Computed values

Bi2GeSe4 in R3m, free holes by r²SCAN with spin–orbit coupling (remark: The undoped crystal's own electrons and holes change the coefficient by 10 μV/K or more up to 10¹⁹ per cm³ at 300 K, up to 10²⁰ at 600 K and up to 10²⁰ at 900 K, and the second set's often at heavier doping and lower temperature too. Those values, of which some even have their sign reversed, hang on the overlap, and on giving electrons and holes the same relaxation time. r2SCAN can close a real gap. HSE06 gives these bands a gap of 0.03 eV) -> S (300 K, doping 1e+18 cm⁻³) 46 μV/K, S (300 K, doping 1e+19 cm⁻³) 82 μV/K, S (300 K, doping 1e+20 cm⁻³) 97 μV/K, S (300 K, doping 1e+21 cm⁻³) 29 μV/K
W3S2Se2Te2 in P3m1, ordered P3m1 structure with 8% unlike-atom pairs by DFT (LDA) (remark: doubtful: it includes the strain energy of another functional's geometry) -> relative energy vs. the P3m1 ordering with 0% heteroatomic pairs -10.92 meV/atom
matlockite-type LaOCl(001) with an In(101) overlayer by r²SCAN+rVV10 (remark: this method failed a lab check: a work of adhesion's change between two substrates) -> interfacial cleavage energy 0.29 J m⁻², work of adhesion Wad (at most 2γ_metal) 0.29 J m⁻², Young's contact angle 116 °
C18H14BrN3O2S in P-1 by r²SCAN+rVV10 -> atomic volume 10.7 A^3/atom
Al2SSe2 in Cm by DFT-HSE06 -> calculated VBM–CBM gap 2.30 eV
SnSb4 in R-3m by r²SCAN+rVV10 -> ρ_calc 6.98 g/cm^3, formation energy with respect to competing phases 39 meV/atom, atomization energy per atom 2.90 eV/atom, Fermi-level density of states 0.48 per eV per atom
Li5TaO5 in C2/m, V(Ta) defect by r²SCAN with HSE06 band edges (remark: further charges may be stable) -> ZPL energy for hole capture by the -3 charge state 2.73 eV, relaxation energy E_rel (hole capture, initial charge -3) 1.06 eV, mean phonon energy Eph for capture of a hole by the -3 charge state 63 meV, HR factor S, lower limit (h⁺ capture, charge state -3) 16.8, classical activation energy for non-radiative capture of a hole by the defect with charge -3 0.66 eV, luminescence peak if a centre of charge -3 captures a hole radiatively 1.67 eV
CoPt3 on ZnO(0001) by r²SCAN with HSE06 band edges (remark: this method failed its lab check) -> φBn 0.87 eV, φBp 1.63 eV
ZrNb2Sb in Cmcm by DFT-r2SCAN -> mean interband ε″ (800–2500 nm) 43
Zn4B6O13(110) surface in I-43m by DFT-r2SCAN -> E_vac − E_VBM 6.17 eV
RhPd4Pt5 in P4/mmm by DFT-r2SCAN -> mean interband ε″ (800–2500 nm) 60
SrCuCrS3 in Cmcm by DFT-r2SCAN -> F_vib(50 K) 36 meV/atom, F_vib(100 K) 33 meV/atom, F_vib(200 K) 16 meV/atom, F_vib(298 K) -10 meV/atom, F_vib(600 K) -134 meV/atom, F_vib(1000 K) -358 meV/atom
CuGaCr4S8 in F-43m by DFT-r2SCAN -> electron band mass 0.49 m0
GeTiS2Se2 in P3m1 by PBEsol+DMFT -> largest persistent d-electron local moment in the paramagnet 0.019 μ_B, max. instantaneous d moment 1.457 μ_B, quasi-particle mass in units of the bare band mass 1.044
K2MgGe(310) surface in Cmcm by DFT-r2SCAN (remark: perhaps lowered by a distortion) -> surface formation energy 0.38 J m⁻²
R-3m CuAlO2(01-12) on P63mc CdS(10-10) by r²SCAN+rVV10 with HSE06 band edges -> valence band offset of CuAlO2 with respect to CdS 0.49 eV, conduction band offset of CuAlO2 with respect to CdS 1.80 eV
Hf3B4 in Immm by DFT-r2SCAN -> ωp (E ∥ a) 5.7 eV, ħω_p,b 3.8 eV, ħω_p,c 3.3 eV
Bi4GeS7 in Cm by r²SCAN with spin–orbit coupling (remark: The undoped crystal's own electrons and holes change the coefficient by 10 μV/K or more up to 10¹⁹ per cm³ at 600 K and up to 10²⁰ at 900 K, and the second set's often at heavier doping and lower temperature too. Those values, of which some even have their sign reversed, hang on the gap, and on giving electrons and holes the same relaxation time. r2SCAN usually makes a gap too narrow. HSE06 gives these bands a gap of 0.56 eV) -> smallest principal value of intrinsic σ/τ at room temperature 0.0012 ×10¹⁸ per Ω m s, smallest principal value of intrinsic σ/τ at 600 K 0.080 ×10¹⁸ per Ω m s, smallest principal value of intrinsic σ/τ at 900 K 0.36 ×10¹⁸ per Ω m s
Sn3WO6(001) surface in C2/c, O termination above Sn, from the bulk band edges by DFT-HSE06 -> surface electron affinity χ 3.65 eV
YCo4Ga in Cmmm, H(i) defect by DFT-r2SCAN -> binding energy of an extra hydrogen atom to the host lattice 0.29 eV, relaxation volume of one H interstitial 2.7 Å3, change in total magnetization of the cell upon insertion of one H atom 0.09 μ_B, decrease in total magnetic moment on adding one H atom -0.09 μ_B
C18H13ClN2O2 in P-1 by r²SCAN+rVV10 -> hole eff. mass (7° from ab-plane normal) 2.2 m0, m*h (3° off [1−10]) 3.7 m0, m*h (6° off [110]) 25 m0
CsLa2CuSe4 in Cmcm, at T = 300 K by r²SCAN+rVV10 -> upper cut-off frequency enclosing 50% of the integrated spectral thermal conductivity κ(ω) for 100 nm grains 41 cm^-1, upper cut-off frequency enclosing 90% of the integrated spectral thermal conductivity κ(ω) for 100 nm grains 100 cm^-1
A15 Nb3Au, (110) plane strained biaxially by +1%, remaining dimensions unchanged by DFT-r2SCAN -> lowest Γ-point phonon frequency excluding acoustic modes (imaginary reported as negative) 74.62 cm^-1
CaCoC in P21/c by DFT-r2SCAN -> real part of the dielectric constant at a wavelength of 633 nm 3.6, imaginary part of the relative permittivity at 633 nm 14